First-principles data

* Sc2AlSi2 (space group P4/mbm): PBEsol, quasi-harmonic to first order, at constant pressure, with the electrons' part, if any heat capacity at constant pressure at 300 K by PBEsol 112.5 J/(mol K)